Calculated properties

crystal & space group & system & theory & directionally averaged hole effective mass (harmonic mean) [m_e] & lab value \\
\hline
ZnTe & F-43m & at 2 GPa & GLLB-SC & 0.217 & ZnTe (zinc blende, F-43m) at ambient pressure: hole mass = 0.6 m_e (single value) \\